Computed values

r2SCAN gives orthorhombic ZrMnSr2S5 in Cmc21 (300 K) a lattice thermal conductivity along the a axis of 2.5 W m⁻¹ K⁻¹, a κ_L,b of 0.99 W m⁻¹ K⁻¹ and a κ_ph ∥ c of 0.89 W m⁻¹ K⁻¹. r2SCAN+U predicts that triclinic SrNi2P2O8 in P-1 (600 K) has a phonon thermal conductivity (κ_ph) of 1.4 W m⁻¹ K⁻¹, a lattice thermal conductivity κ_l in the absence of isotopic disorder of 1.4 W m⁻¹ K⁻¹, a lattice thermal conductivity at a crystallite size of 100 nm of 1.3 W m⁻¹ K⁻¹, a thermal diffusivity of the lattice of 0.46 mm²/s, a C_V per unit volume of 3.15 MJ/(m³ K) and an anharmonic phonon line width in % of frequency (heat-capacity-weighted average) of 6.4. r2SCAN gives rhombohedral Sr6CdSnB6O18 in R-3 (600 K) a lattice thermal conductivity along the a axis of 1.1 W m⁻¹ K⁻¹, a κ_L,b of 1.1 W m⁻¹ K⁻¹ and a κ_ph ∥ c of 1.4 W m⁻¹ K⁻¹. r2SCAN predicts that monoclinic Ga2BaGe2O8 in P21/c (300 K) has a phonon thermal conductivity (κ_ph) of 2.4 W m⁻¹ K⁻¹, a lattice thermal conductivity κ_l in the absence of isotopic disorder of 2.4 W m⁻¹ K⁻¹, a lattice thermal conductivity at a crystallite size of 100 nm of 1.7 W m⁻¹ K⁻¹, a thermal diffusivity of the lattice of 1.2 mm²/s, a C_V per unit volume of 1.94 MJ/(m³ K) and an anharmonic phonon line width in % of frequency (heat-capacity-weighted average) of 2.0.